Calculated properties

crystal & symmetry & theory & result \\
\hline
tetragonal Rb$_{2}$CdCrCl$_{6}$ & I4/mmm, No. 139 & r2SCAN+SOC & orbital magnetic moment of chromium with spins along c -0.031 Bohr magnetons \\
rhombohedral Ti$_{3}$V$_{3}$Sb$_{2}$ & R32, No. 155 & r2SCAN+SOC & m$_{orb}$(V) for M ∥ a -0.013 Bohr magnetons \\
tetragonal V$_{4}$CrFe & P4/mmm, No. 123 & r2SCAN+SOC & orbital magnetic moment of chromium with spins along c -0.006 Bohr magnetons; m$_{orb}$(Cr) for M ∥ a -0.008 Bohr magnetons \\
tetragonal VNi$_{14}$Pt & P4/mmm, No. 123 & r2SCAN+SOC & orbital magnetic moment of vanadium with spins along c -0.019 Bohr magnetons; μ$_{orb}$ of V (spins ∥ [110]) -0.002 Bohr magnetons \\
tetragonal V$_{2}$Ni$_{9}$Sn & P4/mmm, No. 123 & r2SCAN+SOC & orbital magnetic moment of vanadium with spins along c -0.010 Bohr magnetons; m$_{orb}$(V) for M ∥ a -0.006 Bohr magnetons \\
tetragonal Hf$_{2}$CrAl & P4/mmm, No. 123 & r2SCAN+SOC & orbital magnetic moment of chromium with spins along c -0.026 Bohr magnetons; m$_{orb}$(Cr) for M ∥ a -0.050 Bohr magnetons \\
tetragonal ScTiCoRh & P4mm, No. 99 & r2SCAN+SOC & m$_{orb}$(Co) for M ∥ a 0.041 Bohr magnetons \\
cubic SrCu$_{3}$Hf$_{4}$O$_{12}$ & Im$\bar{3}$, No. 204 & r2SCAN+SOC & m$_{orb}$(Cu) for M ∥ a 0.045 Bohr magnetons \\
tetragonal CaTiSb & P4/nmm, No. 129 & r2SCAN+SOC & μ$_{orb}$ of Ti (spins ∥ [1 $\bar{1}$ 0]) -0.012 Bohr magnetons \\
rhombohedral Zr$_{2}$V$_{3}$Mn & R$\bar{3}$m, No. 166 & r2SCAN+SOC & orbital magnetic moment of vanadium with spins along c -0.018 Bohr magnetons \\
tetragonal V$_{4}$Cr$_{3}$Fe & P4/mmm, No. 123 & r2SCAN+SOC & orbital magnetic moment of vanadium with spins along c -0.020 Bohr magnetons; m$_{orb}$(V) for M ∥ a -0.020 Bohr magnetons \\
tetragonal TaCrIr$_{2}$ & I4/mmm, No. 139 & r2SCAN+SOC & m$_{orb}$(Cr) for M ∥ a 0.043 Bohr magnetons; m$_{orb}$(Ir) for M ∥ a -0.010 Bohr magnetons \\
rhombohedral Y$_{2}$CoAl$_{3}$ & R$\bar{3}$m, No. 166 & r2SCAN+SOC & m$_{orb}$(Co) for M ∥ a 0.074 Bohr magnetons \\
FeCoNiGa & F-43m & r2SCAN+SOC & m$_{orb}$(Fe) for M ∥ a 0.041 Bohr magnetons; m$_{orb}$(Co) for M ∥ a 0.049 Bohr magnetons; m$_{orb}$(Ni) for M ∥ a 0.035 Bohr magnetons \\
HfCoCuAl & F-43m & r2SCAN+SOC & μ$_{orb}$ of Co (spins ∥ [1 $\bar{1}$ 1]) 0.061 Bohr magnetons; μ$_{orb}$ of Cu (spins ∥ [1 $\bar{1}$ 1]) 0.003 Bohr magnetons; μ$_{orb}$ of Co (spins ∥ [110]) 0.069 Bohr magnetons; μ$_{orb}$ of Cu (spins ∥ [110]) 0.002 Bohr magnetons \\
orthorhombic TiCoRhCu & Pmmm, No. 47 & r2SCAN+SOC & Co orbital moment for magnetization along the b axis 0.060 Bohr magnetons; Rh orbital moment for magnetization along the b axis 0.015 Bohr magnetons; orbital magnetic moment of titanium with spins along c -0.005 Bohr magnetons; orbital magnetic moment of cobalt with spins along c 0.065 Bohr magnetons; orbital magnetic moment of rhodium with spins along c 0.016 Bohr magnetons \\
hexagonal CrRhAs & P$\bar{6}$2m, No. 189 & r2SCAN+SOC & orbital magnetic moment of rhodium with spins along c 0.004 Bohr magnetons \\
tetragonal FeCoPt$_{2}$ & P4/mmm, No. 123 & r2SCAN+SOC & orbital magnetic moment of cobalt with spins along c 0.081 Bohr magnetons \\
tetragonal Co$_{2}$NiAl$_{3}$ & P4/mmm, No. 123 & r2SCAN+SOC & m$_{orb}$(Ni) for M ∥ a 0.007 Bohr magnetons; orbital magnetic moment of nickel with spins along c 0.001 Bohr magnetons \\
orthorhombic Co$_{3}$Ni & Pmmn, No. 59 & r2SCAN+SOC & m$_{orb}$(Ni) for M ∥ a 0.035 Bohr magnetons; orbital magnetic moment of nickel with spins along c 0.033 Bohr magnetons \\
tetragonal MnFeCo$_{2}$ & P4/mmm, No. 123 & r2SCAN+SOC & orbital magnetic moment of cobalt with spins along c 0.050 Bohr magnetons; m$_{orb}$(Co) for M ∥ a 0.049 Bohr magnetons \\
Cs2CeFe2O6 & R-3m & r2SCAN+SOC & orbital magnetic moment of cerium with spins along [0.50 1 −0.02] -0.021 Bohr magnetons \\
trigonal FeZnSb$_{2}$ & P$\bar{3}$m1, No. 164 & r2SCAN+SOC & m$_{orb}$(Fe) for M ∥ a 0.086 Bohr magnetons \\
tetragonal V$_{2}$NiRh$_{5}$ & I4/mmm, No. 139 & r2SCAN+SOC & orbital magnetic moment of vanadium with spins along c -0.002 Bohr magnetons; orbital magnetic moment of nickel with spins along c 0.029 Bohr magnetons; m$_{orb}$(V) for M ∥ a -0.004 Bohr magnetons \\
orthorhombic Y$_{2}$CoRhAl & Imm2, No. 44 & r2SCAN+SOC & Co orbital moment for magnetization along the b axis 0.056 Bohr magnetons; Rh orbital moment for magnetization along the b axis 0.007 Bohr magnetons \\
monoclinic V$_{2}$Co$_{3}$Pt$_{4}$ & C2/m, No. 12 & r2SCAN+SOC & V orbital moment for magnetization along the b axis -0.015 Bohr magnetons \\
LiMgPdSn-type CrFeCoGa & - & r2SCAN+SOC & m$_{orb}$(Cr) for M ∥ a -0.017 Bohr magnetons; m$_{orb}$(Fe) for M ∥ a 0.040 Bohr magnetons; m$_{orb}$(Co) for M ∥ a 0.050 Bohr magnetons \\
cubic Fe$_{2}$IrGe & F$\bar{4}$3m, No. 216 & r2SCAN+SOC & m$_{orb}$(Ir) for M ∥ a 0.022 Bohr magnetons \\
tetragonal Nb$_{3}$Mn$_{2}$Fe & P4/mmm, No. 123 & r2SCAN+SOC & orbital magnetic moment of iron with spins along c 0.033 Bohr magnetons \\
CoIr2Zn & R3m & r2SCAN+SOC & orbital magnetic moment of cobalt with spins along c 0.106 Bohr magnetons \\
Fr2VCl6 & I4/mmm & r2SCAN+SOC & orbital magnetic moment of vanadium with spins along c -0.015 Bohr magnetons; m$_{orb}$(V) for M ∥ a -0.016 Bohr magnetons \\
cubic Co$_{2}$NbIn & Fm$\bar{3}$m, No. 225 & r2SCAN+SOC & m$_{orb}$(Co) for M ∥ a 0.038 Bohr magnetons; m$_{orb}$(Nb) for M ∥ a -0.005 Bohr magnetons \\